Calculated properties

| Formula | Case | Method | Remark | Effective correlation energy U (charge 0) [eV] |
|---|---|---|---|---|
| amorphous Si₄₀N₄₀O₂₀ | O-site F (F_O), averaged over sites | HSE06 | this method failed its lab check in oxides; a learned potential made the glass; only 1 of 6 sites gave a value | -0.30 |
| amorphous InGaZnO4 | Pb on Ga's site, mean over sites | HSE06 | this method failed its lab check; a learned potential made the glass | -0.54 |